Na₅O₂ (space group #166) by r2SCAN+rVV10, from the optical spectrum → Drude plasma frequency 2.37 eV
Hf₂BSe MAX phase, wavelength: 633, thickness: 10 by r2SCAN, from the optical spectrum → Drude plasma frequency 4.29 eV
CaNiZn₂ (space group #63) by r2SCAN, from the optical spectrum → Drude plasma frequency 4.84 eV
IrInSn (space group F-43m) by r2SCAN, from the optical spectrum → Drude plasma frequency 7.02 eV
Ag₁₃OsO₆ (space group #226) by r2SCAN, from the optical spectrum → Drude plasma frequency 2.57 eV
LiSnSb (space group #216), wavelength: 210, thickness: 10 by r2SCAN, from the optical spectrum → Drude plasma frequency 2.91 eV
Cs2SeI4 (space group I4/mmm), wavelength: 633, thickness: 10 by r2SCAN, from the optical spectrum → Drude plasma frequency 2.99 eV
ThPtP (space group #187), wavelength: 633, thickness: 10 by PBEsol, from the optical spectrum → Drude plasma frequency 3.73 eV
KAc₅Te₆S₆ (space group #25) by r2SCAN+rVV10, from the optical spectrum → Drude plasma frequency 5.19 eV
Ba₂Zn₂Sb₃ (space group #139) by r2SCAN+rVV10, from the optical spectrum → Drude plasma frequency 2.86 eV
YOTeI (space group #129) by r2SCAN+rVV10, from the optical spectrum → Drude plasma frequency 3.54 eV
PtZnGe (space group #62), wavelength: 633, thickness: 10 by PBEsol, from the optical spectrum → Drude plasma frequency 6.38 eV